Calculated properties

| Formula | Symmetry | Case | Method | Remark | Result |
|---|---|---|---|---|---|
| Cs₄YAc₃O₈ | R-3m, rhombohedral | - | r²SCAN | - | average Bader volume per Cs atom 32.2 Å³; average Bader volume per Y atom 13.8 Å³; average Bader volume per Ac atom 22.5 Å³; average Bader volume per O atom 17.2 Å³ |
| Cd₂Sn₂SeS₂Te | P4mm, tetragonal | - | DFT-LDA | - | calculated E_gap 0.0 eV |
| ErPtF₇ | P2₁/c, monoclinic | - | r²SCAN | - | nearest-neighbour bond length d(Pt–F) 1.93 Å; nearest-neighbour bond length d(Er–F) 2.13 Å |
| Ag2CdZn3Ga2S8 | P1 | - | r²SCAN | - | NLO coefficient d_powder 7.38 pm/V; maximum SHG coefficient d for parallel pump and harmonic polarizations 15.5 pm/V; Miller's delta 0.069 pm/V |
| KTaB₂O₆ | Pmn2₁, orthorhombic | electrons | HSE06 + spin-orbit coupling | - | (S²σ/τ)_max at T = 300 K subject to abs(S) ≥ 100 μV/K 7.2 ×10¹⁰ W/(m K² s) |
| I-42d CuInSe2(110) on F-43m InP(110) | - | - | r2SCAN+rVV10 | - | reversible work per unit area to separate the interface into two free surfaces 1.37 J/m^2; shortest cross-interface distance d_min 2.23 Å; dipole at the interface 0.16 eV |
| ZrTa₃B₄ | Pmm2, orthorhombic | - | r²SCAN | - | elastic modulus c44 229 GPa; elastic modulus c55 201 GPa; elastic modulus c66 254 GPa |
| Zr₂Pt₂GaBi | I-42d, tetragonal | Zr vacancy, in the growth that favours it most | r2SCAN with HSE06 band edges | - | energy of defect formation with the Fermi level at the gap centre 3.00 eV |
| PbUO4 | Pbcm | - | r2SCAN + spin-orbit coupling | - | valence-band spin splitting 0.00 meV; k-linear spin-splitting coefficient of the valence band 0.00 eV Å; conduction band spin-splitting energy 0.00 meV; CB spin-splitting coefficient α 0.00 eV Å |
| ScPd₂Ga on a CdS(0001) substrate | - | - | r2SCAN with HSE06 band edges | this method failed its lab check | n-type Schottky barrier height 0.22 eV; p-type Schottky barrier height 1.94 eV |
| Bi₆S₂Te₇ | C2/m, monoclinic | - | r2SCAN+D3(BJ) | - | electron effective mass m* 0.18 mₑ |
| Y₅Rh₂In₄ | Pbam, orthorhombic | (100) face, Y-terminated, with In beneath | r²SCAN | - | change in distance of the outermost Y atoms from the slab midplane on relaxation -0.36 Å |
| Co2AlSi | Fm-3m | spins ferromagnetic | GW (G0W0 from PBE) | - | DOS within ~0.4 eV of E_F 0.400 states/eV per atom; spin polarization near E_F 68.11 % |
| Zr₂MoGa | P4/mmm, tetragonal | - | r²SCAN | - | Drude plasma energy ħΩ_p 4.06 eV; RMS Fermi velocity 4.55 ×10⁵ m/s; ρ_0 × λ 14.3 ×10⁻¹⁶ Ω m²; ω_p,min 3.15 eV; maximum plasma frequency 4.44 eV; figure of merit ρλ along the optimal transport axis 11.9 ×10⁻¹⁶ Ω m² |
| Sr6CaSn(BO3)6 | R-3 | - | r²SCAN | - | B/G ratio 1.83; longitudinal sound velocity 5.68 km s⁻¹; transverse sound velocity 3.19 km s⁻¹; average sound speed v_avg 3.55 km s⁻¹; Debye temperature θ_D 454 K; minimum lattice thermal conductivity 1.2 W m-1 K-1 |
| Ca₃Ga₂P₄ | Pnnm, orthorhombic | at 600 K | r²SCAN | - | intragranular κ_lat along the a axis (grain size 100 nm) 0.98 W m-1 K-1; lattice thermal conductivity along the b axis within a single 100 nm grain 1.2 W m-1 K-1; κ_L ∥ c (within one 100 nm grain) 2.3 W m-1 K-1 |